Simulation summary

crystal; system; method; migration barrier E_m for 3D percolation [eV]
infinite-layer CaCuO2; migration of the Ca vacancy, ion charge: 2, path: the easiest that leads in all three directions; r²SCAN on a learned potential's paths; 3.13